DFT results

r2SCAN+rVV10 predicts that NaNpBr$_{4}$ (Imma) has a ΔE$_{hull}$ of 80 meV atom⁻¹, an atomization energy per atom of 3.82 eV per atom, a mass per unit volume of 4.67 g/cm³ and a formation enthalpy with spin-orbit coupling of -1.779 eV per atom.